Computed values

| Compound | Symmetry | Method | Result |
|---|---|---|---|
| RbHCl | No. 14 | r2SCAN+rVV10 | electron DOS effective mass 0.92 m0; effective density of states in the conduction band at 300 K 2.2e+19 per cm³; CB1–CB2 separation 0.28 eV; m_h 4.6 m0; valence-band density-of-states effective mass 7.4 m0; effective density of states in the valence band at 300 K 5e+20 per cm³ |
| ZnCd₂Se₃ | No. 156 | HSE06 hybrid DFT | lowest zone-centre optic mode frequency (negative when imaginary) 24.29 1/cm |
| LuMnSi | No. 62 | r2SCAN meta-GGA | average interband ε₂ between 800 and 2500 nm 28 |
| Sc4Zn2Al5 | P2/m | r2SCAN meta-GGA | 3d-projected local density of states at the Fermi level per eV per scandium atom 1.08; 3d-projected local density of states at the Fermi level per eV per zinc atom 0.018; 3p-projected local density of states at the Fermi level per eV per aluminum atom 0.32 |